crystal	symmetry	theory	remark	total moment μ_tot [μB per formula unit]
YGaMoO6	Pna21	r2SCAN	-	0.00
Co2In3	P-3m1	HSE06	another spin order may be lower	3.14
Fe2Co3Cu3	P4mm	r2SCAN	another spin order may be lower	11.20
LaNi4B	P6/mmm	PBE	-	0.00